First-principles data

YB2C2 [#127] was studied in MS-B86bl, where its unit cell volume (Z = 2) equals 103.2 Å³.

Y3ScO6 [P3m1] was studied in SevenNet-0 (machine-learned potential), where its unit cell volume equals 132.5 Å³ and its number of formula units Z equals 1.